Compound	Space group	Case	Functional	Result
rhombohedral Cs3Lu2Cl9	R-3c, No. 167	-	r²SCAN+rVV10	E_above_hull 0.0 meV atom⁻¹; E_coh 4.27 eV atom⁻¹; ρ 4.16 g cm⁻³
tetragonal ordered Hf0.25Zr0.5Ti0.25	I-4m2, No. 119	-	DFT-r2SCAN	average Bader volume per Hf atom 26.3 Å^3; average Bader volume per Zr atom 21.7 Å^3; average Bader volume per Ti atom 16.9 Å^3
CaGaF5	C2/c	at 300 K	DFT-r2SCAN	50% quantile of the κ_L-weighted phonon frequency distribution for a 100 nm grain size 92 cm^-1; 90% quantile of the κ_L-weighted phonon frequency distribution for a 100 nm grain size 308 cm^-1
cubic BN	F-43m, No. 216	+3.6% uniaxial deformation along [001], cell otherwise fixed	PBEsol+D3	min. optical phonon freq. at Γ (imag. as negative) 1027 cm^-1